Computed values

* yttrium indium titanium selenide (Y₃In₃TiSe₈) (R3̄m, #166): r²SCAN+rVV10 E above hull 70 meV/atom, cohesive energy per atom 4.60 eV per atom, Fermi-level density of states 0.07 per eV per atom, unenhanced Sommerfeld coefficient γ 2.6 mJ/(mol K²), volumetric mass density 5.11 g/cm3
* francium indium chloride (Fr₂InCl₄) (I4/mmm, #139): r²SCAN+rVV10 E above hull 60 meV/atom, Fermi-level density of states 0.12 per eV per atom, unenhanced Sommerfeld coefficient γ 1.96 mJ/(mol K²), volumetric mass density 4.67 g/cm3, formation enthalpy with spin-orbit coupling -1.862 eV per atom
* Bi₂Ba₆PTe (P2₁/c, #14): r²SCAN+rVV10 E above hull 86 meV/atom, cohesive energy per atom 3.74 eV per atom, Fermi-level density of states 0.29 per eV per atom, unenhanced Sommerfeld coefficient γ 6.8 mJ/(mol K²), volumetric mass density 5.14 g/cm3, formation enthalpy with spin-orbit coupling -1.279 eV per atom
* hafnium zirconium nitride (Hf₄ZrN₄) (I4/m, #87): DFT (r2SCAN) E above hull 46 meV/atom, cohesive energy per atom 7.31 eV per atom, Fermi-level density of states 0.42 per eV per atom, unenhanced Sommerfeld coefficient γ 8.82 mJ/(mol K²), volumetric mass density 12.24 g/cm3, formation enthalpy with spin-orbit coupling -1.721 eV per atom
* cerium protactinium hafnium nitride (Ce₂PaHfN₄) (P2/m, #10): DFT (r2SCAN) E above hull 15 meV/atom, cohesive energy per atom 6.80 eV per atom, Fermi-level density of states 0.63 per eV per atom, unenhanced Sommerfeld coefficient γ 11.84 mJ/(mol K²), volumetric mass density 10.56 g/cm3, formation enthalpy with spin-orbit coupling -1.825 eV per atom
* intermetallic Sc₂RhGa₂ (C2/m, #12): DFT (r2SCAN) E above hull 63 meV/atom, cohesive energy per atom 4.64 eV per atom, Fermi-level density of states 0.55 per eV per atom, unenhanced Sommerfeld coefficient γ 6.45 mJ/(mol K²), volumetric mass density 6.03 g/cm3
* intermetallic Sc₁₂TiAl₃ (P4/mmm, #123): DFT (r2SCAN) E above hull 62 meV/atom, cohesive energy per atom 4.15 eV per atom, Fermi-level density of states 0.87 per eV per atom, unenhanced Sommerfeld coefficient γ 33.0 mJ/(mol K²), volumetric mass density 3.13 g/cm3
* intermetallic Sr₂PtAuGa₄ (Amm2, #38): DFT (r2SCAN) E above hull 57 meV/atom, cohesive energy per atom 3.70 eV per atom, Fermi-level density of states 0.39 per eV per atom, unenhanced Sommerfeld coefficient γ 7.44 mJ/(mol K²), volumetric mass density 7.97 g/cm3, formation enthalpy with spin-orbit coupling -0.695 eV per atom
* intermetallic Ca₃Ag₈Al (R3m, #160): DFT (r2SCAN) E above hull 77 meV/atom, cohesive energy per atom 2.91 eV per atom, Fermi-level density of states 0.40 per eV per atom, unenhanced Sommerfeld coefficient γ 11.3 mJ/(mol K²), volumetric mass density 6.68 g/cm3
* sodium lithium uranium oxide (Na₃Li₂UO₆) (C2/m, #12): DFT (r2SCAN) E above hull 73 meV/atom, cohesive energy per atom 4.74 eV per atom, Fermi-level density of states 0.46 per eV per atom, unenhanced Sommerfeld coefficient γ 13.0 mJ/(mol K²), volumetric mass density 5.03 g/cm3, formation enthalpy with spin-orbit coupling -2.375 eV per atom
* potassium lead telluride (K₈PbTe₆) (I4̄2m, #121): r²SCAN+rVV10 E above hull 0.0 meV/atom, cohesive energy per atom 2.79 eV per atom, Fermi-level density of states 0.23 per eV per atom, unenhanced Sommerfeld coefficient γ 8.1 mJ/(mol K²), volumetric mass density 3.88 g/cm3, formation enthalpy with spin-orbit coupling -1.076 eV per atom
* intermetallic CaMg₂Zn₂In₂ (R3̄m, #166): DFT (r2SCAN) E above hull 77 meV/atom, cohesive energy per atom 2.14 eV per atom, Fermi-level density of states 0.29 per eV per atom, unenhanced Sommerfeld coefficient γ 4.76 mJ/(mol K²), volumetric mass density 4.65 g/cm3